Computed values

1. face-centered cubic Pb: PBE cell volume V (4 atoms) 128.9 Å³
2. La2Ir (P-3m1): vdW-DF cell volume V 105.6 Å³, number of formula units Z 1, volume per atom 35.19 Å³
3. LuScSi2O7 (C2): SevenNet-l3i5 (machine-learned potential) cell volume V (22 atoms) 269.0 Å³
4. Ga<sub>2</sub>SrO<sub>4</sub> (P2<sub>1</sub>/c, #14): HSE06 cell volume V (Z = 8) 810.3 Å³, volume per atom 14.47 Å³